We ran r2SCAN+rVV10 on Cd2Nb2O7 [Fd-3m, no. 227] and found that its net magnetic moment is 0.00 μB per atom.
We ran LDA on CdSnS [P3m1] (+2.4% biaxial strain in the (0001) plane) and found that its density of states within about 0.2 eV of the Fermi level is 0.318 states/eV per atom and its mean Fermi velocity is 6.583 10⁵ m/s.
When La2NiAs [Cmcm, no. 63] is calculated with r2SCAN+rVV10, the states at the Fermi level per eV per atom of its element (La 5d) is 0.69, the states at the Fermi level per eV per atom of its element (La 4f) is 0.055, the states at the Fermi level per eV per atom of its element (Ni 3d) is 0.52, the states at the Fermi level per eV per atom of its element (As 4s) is 0.006 and the states at the Fermi level per eV per atom of its element (As 4p) is 0.054.
When LaIr2In5 [Immm] is calculated with r²SCAN, the formation energy is -0.46 eV per atom.